{"formula": "KCuSe", "sg": "P63/mmc", "xc": "vdW-DF3-opt2", "unit cell volume [Å³]": 143.2, "number of atoms in the cell": 6, "volume per atom [Å³]": 23.86}
{"formula": "zirconium diselenide", "sg": "Fd-3m", "xc": "r²SCAN+rVV10", "unit cell volume (48 atoms) [Å³]": 1248, "volume per atom [Å³]": 26.01}
{"formula": "Y3InO6 (yttrium indium oxide)", "sg": "Ia-3", "xc": "r2SCAN meta-GGA", "unit cell volume [Å³]": 1160, "number of formula units Z": 8}
{"formula": "NaLi2AgI4 (sodium lithium silver iodide)", "sg": "Ama2", "xc": "r²SCAN+D3(BJ)-ATM", "unit cell volume (Z = 4) [Å³]": 1128}
{"formula": "Cu2TeF6", "sg": "R-3", "xc": "DFT-LDA", "unit cell volume (hexagonal axes) [Å³]": 306.7, "number of atoms in the cell": 27, "volume per atom [Å³]": 11.36}
{"formula": "Ga3PAs2", "sg": "P3m1", "xc": "GFN1-xTB (tight binding)", "unit cell volume [Å³]": 140.9, "number of formula units Z": 1, "volume per atom [Å³]": 23.48}
{"formula": "Ni2SbP", "sg": "P212121", "xc": "r²SCAN+rVV10", "unit cell volume [Å³]": 238.2, "number of formula units Z": 4, "volume per atom [Å³]": 14.89}
{"formula": "PbSbO2I", "sg": "Cmcm", "xc": "r2SCAN meta-GGA", "unit cell volume [Å³]": 444.3, "number of atoms in the cell": 20}